Simulation summary

rhombohedral As4 S1 Te2 (#166) was studied in vdW-DF-cx, where its volume of the unit cell (hexagonal axes) equals 497.4 Å³ and its number of atoms in the cell equals 21.
Within PBE+D3(BJ), ScB5P6 (Amm2) is found to have a conventional cell volume (24 atoms) of 372.7 Å³ and a volume per atom of 15.53 Å³.
monoclinic Bi5 Ir2 O12 (#12) was studied in r2SCAN meta-GGA, where its cell volume equals 549.9 Å³ and its number of formula units Z equals 2.
Within r2SCAN meta-GGA, cubic La4 Rh3 (#220) is found to have a volume of the conventional unit cell (Z = 4) of 726.6 Å³ and a volume per atom of 25.95 Å³.
monoclinic As1 K1 P2 S6 (#4) was studied in r2SCAN+rVV10, where its unit cell volume (Z = 2) equals 485.4 Å³ and its volume per atom equals 24.27 Å³.
Within GGA-PBEsol, ε1-Cu$_{3}$Ge is found to have a volume of the conventional unit cell (Z = 2) of 98.71 Å³ and a volume per atom of 12.34 Å³.
tetragonal Cd2 Cl1 F1 H4 Rb2 (#139) was studied in r2SCAN+SOC, where its volume of the conventional unit cell equals 356.3 Å³ and its number of formula units Z equals 2.
Within EAM (force field), orthorhombic Ni2 Pd1 Pt1 (#47) is found to have a unit cell volume of 51.09 Å³ and a number of formula units Z of 1.
monoclinic K2 O7 Rb2 V2 (#12) was studied in r2SCAN meta-GGA, where its volume of the conventional unit cell equals 482.8 Å³, its number of formula units Z equals 2 and its volume per atom equals 18.57 Å³.
Hf5ZrIr4Cu2 (C2/m) was studied in SevenNet-0 (machine-learned potential) (remark: doubtful: it relaxed to a cell whose proportions differ from the given one's by over 8%), where its volume of the unit cell equals 423.8 Å³ and its number of formula units Z equals 2.
tetragonal Al1 Pt1 Ru1 Ti1 (#119) was studied in r2SCAN meta-GGA, where its unit-cell volume equals 114.9 Å³, its number of atoms in the cell equals 8 and its volume per atom equals 14.36 Å³.
Within DFT-LDA, orthorhombic ordered Ga$_{2}$S$_{1.5}$Te$_{1.5}$ (#71) is found to have a cell volume (20 atoms) of 420.4 Å³ and a volume per atom of 21.02 Å³.
cubic Ca6 Cu23 (#225) was studied in r2SCAN meta-GGA, where its cell volume equals 1782 Å³ and its number of atoms in the cell equals 116.
rhombohedral I2 Zn1 (#166) was studied in vdW-DF2, where its unit-cell volume (hexagonal axes, 9 atoms) equals 324.8 Å³.
Within r2SCAN meta-GGA, orthorhombic Ca2 O1 S5 Ti2 (#42) is found to have a conventional cell volume (Z = 4) of 745.8 Å³ and a volume per atom of 18.64 Å³.
orthorhombic B3 Nb5 (#65) was studied in r2SCAN meta-GGA, where its unit cell volume (Z = 12) equals 1267 Å³.
L12 TaIr$_{3}$ (#221) was studied in MACE-MPA-0 (machine-learned potential), where its volume of the conventional unit cell (4 atoms) equals 60.46 Å³ and its volume per atom equals 15.12 Å³.
Within PET-OMAD-S (machine-learned potential), orthorhombic Sr1 Zn3 (#59) is found to have a unit cell volume (8 atoms) of 171.3 Å³.
Within r2SCAN+D3(BJ), Y2RhSn (P21/m) is found to have a unit-cell volume (Z = 2) of 195.8 Å³.
Within r2SCAN meta-GGA, trigonal Al3 As2 P1 (#156) is found to have a cell volume of 132.2 Å³ and a number of atoms in the cell of 6.
Within r2SCAN meta-GGA, CoIn3 (P42/mnm) is found to have a conventional cell volume (16 atoms) of 328.5 Å³.
Within GGA-PBE, cubic Cr1 F6 K1 V1 (#216) is found to have a unit cell volume (Z = 4) of 514.4 Å³.
Cs2MnS2 (Ibam) was studied in r2SCAN meta-GGA, where its conventional cell volume equals 658.2 Å³ and its number of formula units Z equals 4.
tetragonal Mg1 Pb1 S2 (#115) was studied in TPSS, where its volume of the conventional unit cell (Z = 1) equals 116.3 Å³ and its volume per atom equals 29.08 Å³.
Ca2CuNiGe2 (P-4m2) was studied in AM05, where its unit cell volume equals 114.5 Å³, its number of atoms in the cell equals 6 and its volume per atom equals 19.09 Å³.
cubic Au1 Ni1 Te1 (#216) was studied in r2SCAN+rVV10, where its cell volume equals 225.6 Å³ and its number of formula units Z equals 4.
monoclinic Al4 As3 Ga2 Sb3 (#6) was studied in r2SCAN+D3(BJ), where its volume of the unit cell (12 atoms) equals 307.7 Å³.
Within MACE-MPA-0 (machine-learned potential), BaSbAsO6 (P-31m) is found to have a cell volume of 276.3 Å³ and a number of atoms in the cell of 18.
Within MACE-MPA-0 (machine-learned potential), orthorhombic O5 Ti1 W1 (#38) is found to have a unit-cell volume (14 atoms) of 190.0 Å³.
Within MACE-MPA-0 (machine-learned potential), Mn2Fe3Al3 (Pmmm) (remark: doubtful: it relaxed to a cell whose proportions differ from the given one's by over 8%) is found to have a volume of the conventional unit cell (Z = 1) of 99.48 Å³.
Within r2SCAN+U, orthorhombic C1 Ni1 O3 (#62) is found to have a unit-cell volume of 187.0 Å³ and a number of formula units Z of 4.
Within r2SCAN meta-GGA, tetragonal Al2 Pd3 Rh1 Ta2 (#107) is found to have a volume of the conventional unit cell of 237.9 Å³ and a number of formula units Z of 2.